Computed values

Q: What does r2SCAN give for Sc8FeAg2 in C2/m?
A: The nearest neighbours (Sc–Fe) is 2.61 Å and the nearest neighbours (Sc–Ag) is 2.71 Å.

Task: estimate the r2SCAN+rVV10 result for Bi4In2S9 in P-3c1.
Answer: nearest neighbours (In–S) 2.60 Å and nearest neighbours (Bi–S) 2.75 Å

Q: What does r2SCAN give for ScZrNi4Al2 in P-6m2?
A: The nearest neighbours (Ni–Al) is 2.43 Å, the nearest neighbours (Zr–Ni) is 2.67 Å and the nearest neighbours (Sc–Ni) is 2.70 Å.

Q: What does r2SCAN give for SrAuSn2 in Cmcm?
A: The nearest neighbours (Au–Sn) is 2.67 Å and the nearest neighbours (Sr–Au) is 3.55 Å.

Task: estimate the r2SCAN result for LaZnAl in Imm2.
Answer: nearest neighbours (Zn–Al) 2.64 Å, nearest neighbours (La–Al) 3.16 Å and nearest neighbours (La–Zn) 3.18 Å

Task: estimate the r2SCAN result for Ba2CaLa in P4mm.
Answer: nearest neighbours (Ca–La) 3.73 Å, nearest neighbours (Ba–La) 4.07 Å and nearest neighbours (Ba–Ca) 4.10 Å

Task: estimate the r2SCAN+rVV10 result for La4NBrCl4 in C2/m.
Answer: nearest neighbours (La–N) 2.50 Å, nearest neighbours (La–Cl) 2.88 Å and nearest neighbours (La–Br) 3.13 Å

Q: What does r2SCAN give for CaHClF2 in P2_1/m?
A: The nearest neighbours (H–F) is 1.01 Å, the nearest neighbours (Ca–F) is 2.36 Å and the nearest neighbours (Ca–Cl) is 2.80 Å.

Q: What does r2SCAN+U give for Cu2MnTi3(PO4)6 in P1?
A: The nearest neighbours (P–O) is 1.49 Å, the nearest neighbours (Ti–O) is 1.86 Å, the nearest neighbours (Mn–O) is 1.89 Å and the nearest neighbours (Cu–O) is 2.03 Å.

Q: What does r2SCAN+rVV10 give for Au3NbTe4 in P-43m?
A: The nearest neighbours (Au–Te) is 2.70 Å and the nearest neighbours (Nb–Te) is 2.73 Å.

Task: estimate the r2SCAN result for Zr2Ir2Zn in Immm.
Answer: nearest neighbours (Ir–Zn) 2.56 Å and nearest neighbours (Zr–Ir) 2.73 Å

Task: estimate the r2SCAN result for Zr4MnZn3 in P4/mmm.
Answer: nearest neighbours (Zr–Zn) 2.87 Å and nearest neighbours (Zr–Mn) 2.89 Å

Q: What does r2SCAN give for La2Ni15Cu2 in R-3m?
A: The nearest neighbours (Cu–Cu) is 2.35 Å, the nearest neighbours (Ni–Ni) is 2.37 Å and the nearest neighbours (La–Cu) is 2.97 Å.

Q: What does r2SCAN give for Y20Sn12C in P2/m?
A: The nearest neighbours (Y–C) is 2.51 Å and the nearest neighbours (Y–Sn) is 3.08 Å.

Task: estimate the r2SCAN+U result for CrRhTiO6 in P4_2nm.
Answer: nearest neighbours (Cr–O) 1.90 Å, nearest neighbours (Rh–O) 1.95 Å and nearest neighbours (Ti–O) 1.95 Å

Task: estimate the r2SCAN result for AgCuF3 in P6_3/mmc.
Answer: nearest neighbours (Cu–F) 1.85 Å and nearest neighbours (Ag–F) 2.44 Å

Q: What does r2SCAN give for La3Pt2Ga3 in Cmcm?
A: The nearest neighbours (Ga–Ga) is 2.43 Å, the nearest neighbours (Pt–Ga) is 2.56 Å and the nearest neighbours (La–Pt) is 3.10 Å.

Task: estimate the r2SCAN result for Y4N3S in R-3m.
Answer: nearest neighbours (Y–N) 2.37 Å and nearest neighbours (Y–S) 2.78 Å

Q: What does r2SCAN give for ScPd7Ga2 in I4/mmm?
A: The nearest neighbours (Pd–Ga) is 2.50 Å, the nearest neighbours (Pd–Pd) is 2.81 Å and the nearest neighbours (Sc–Pd) is 2.81 Å.

Q: What does r2SCAN+rVV10 give for NaCSO3Cl3·H2O in P2_1/c?
A: The nearest neighbours (H–O) is 0.97 Å, the nearest neighbours (S–O) is 1.45 Å, the nearest neighbours (C–Cl) is 1.76 Å and the nearest neighbours (Na–O) is 2.31 Å.

Q: What does r2SCAN+rVV10 give for C12H9BrCl3NO in P-1?
A: The nearest neighbours (C–Br) is 1.90 Å.

Q: What does r2SCAN+U+rVV10 give for KCo2MnCl8 in R-3?
A: The nearest neighbours (Co–Cl) is 2.20 Å, the nearest neighbours (Mn–Cl) is 2.45 Å and the nearest neighbours (K–Cl) is 3.55 Å.

Q: What does r2SCAN give for VNi5Pt6 in Cmmm?
A: The nearest neighbours (Ni–Pt) is 2.59 Å and the nearest neighbours (V–Pt) is 2.60 Å.

Q: What does r2SCAN give for CoNiIr2 in C2/m?
A: The nearest neighbours (Ni–Ir) is 2.58 Å and the nearest neighbours (Co–Ir) is 2.59 Å.